First-principles data

CdHgS2 (P3m1) | DFT (PBEsol) | lowest zone-center optical phonon frequency (negative if imaginary) 32.56 cm-1 | orientation-averaged linear thermal expansion coefficient α_L(300 K) 3.158 ppm/K | α_c at 300 K 4.423 ppm/K | Grüneisen coefficient at a temperature of 300 K 0.373 | constant-pressure heat capacity (Cp) at 300 K 93.36 J/(mol K) | entropy S at T = 298.15 K 160.28 J/(mol K)
KLiSe (P4/nmm, no. 129) | DFT (PBEsol) | entropy S at T = 298.15 K 101.91 J/(mol K)